DFT results

We ran r2SCAN on zirconium hafnium aluminum carbide (ZrHfAlC) (P-3m1, No. 164) and found that its phonon-limited resistivity at 300 K is 18.9 μΩ cm.

When NbMnNi2 intermetallic (P4/mmm, No. 123) is calculated with r2SCAN (remark: metallic, and in good metals electrons carry most of the heat), the bulk over shear modulus is 1.95, the longitudinal sound speed is 5.87 km/s, the transverse sound speed is 3.24 km/s, the mean sound speed is 3.61 km/s, the Debye temperature is 461 K and the minimum lattice thermal conductivity is 1.3 W/(m K).

When Mg7Zn intermetallic (I4/mmm, No. 139) is calculated with r2SCAN, the colour CIELAB (L*) is 96, the colour CIELAB (a*) is 0.00, the colour CIELAB (b*) is 0.00 and the colour CIELAB (C*) is 0.00.

We ran PBEsol on WPd2Ag intermetallic (P4/mmm, No. 123) (biaxially strained by -0.75% in the (001) plane) and found that its density of states within about 0.2 eV of the Fermi level is 0.480 states/eV per atom, its mean Fermi velocity is 5.505 10⁵ m/s, its energy relative to the unstrained cell is 1.865 meV/atom and its mean in-plane stress, positive in tension is -2.287 GPa.